DFT results

ScPdPt2 (P4/mmm, tetragonal) by r²SCAN => mean interband ε2 from 800 to 2500 nm 19
MgV4Ru5 (P4/mmm, tetragonal) by r²SCAN => mean interband ε2 from 800 to 2500 nm 42
Pd14AgSn (P4/mmm, tetragonal) by r²SCAN => mean interband ε2 from 800 to 2500 nm 53
Sr2Au2Sb (Immm, orthorhombic) by r²SCAN+rVV10 => mean interband ε2 from 800 to 2500 nm 9.8